Simulation summary

Calculations on LaMgCu [C2/m] with r2SCAN yield a states at the Fermi level per eV per atom of its element (La 5d) of 1.42, a states at the Fermi level per eV per atom of its element (La 4f) of 0.11 and a states at the Fermi level per eV per atom of its element (Cu 3d) of 0.077.